Simulation summary

Ta28.57O71.43 glass, Fe_{Ta}, site average by HSE (remark: this method missed its lab check; a learned potential made the glass; often inside a band) => vertical trap level above the valence band edge for q = -2 → -3 4.77 eV, E_CBM − ε_vert(-2→-3) 0.12 eV
Si40N40O20 glass, Nb_{Si}, site average by HSE (remark: this method missed its lab check in oxides; a learned potential made the glass) => vertical trap level above the valence band edge for q = -1 → 0 2.19 eV, E_CBM − ε_vert(-1→0) 2.58 eV
Al25Hf12.5O62.5 glass, Ta_{Hf}, site average by HSE (remark: this method missed its lab check; a learned potential made the glass; only 2 of 6 sites gave a value) => vertical trap level above the valence band edge for q = 0 → -1 6.33 eV, E_CBM − ε_vert(0→-1) -0.40 eV
amorphous Y2O3, Pd on Y's site, mean over sites by HSE (remark: this method missed its lab check; a learned potential made the glass; only 3 of 6 sites gave a value) => vertical trap level above the valence band edge for q = 0 → +1 0.38 eV, E_CBM − ε_vert(0→+1) 4.83 eV
Hf33.33O66.67 glass, Pt_{Hf}, site average by HSE (remark: this method missed its lab check; a learned potential made the glass) => vertical trap level above the valence band edge for q = +1 → 0 2.13 eV, E_CBM − ε_vert(+1→0) 3.48 eV, vertical trap level above the valence band edge for q = 0 → +1 0.06 eV, E_CBM − ε_vert(0→+1) 5.55 eV, vertical trap level above the valence band edge for q = 0 → -1 4.61 eV, E_CBM − ε_vert(0→-1) 1.01 eV